DFT results

When GaVF₆ (R-3, No. 148) is calculated with r2SCAN+U, the magnetic moment per atom is 0.25 μB/atom.

When Bi₃Sc₉N₈ (P-3m1, No. 164) is calculated with DFT-r2SCAN, the magnetic moment per atom is 0.00 μB/atom.